Computed values

[LDA (VWN)+U] Li₂CoCl₄ (Cmmm) (remark: other calculations of this phase find no net moment): net magnetic moment = 3.00 μB/formula unit
[LAK] PdCoGaAl (P4mm) (remark: another spin order may be lower): net moment per formula unit = 1.05 μB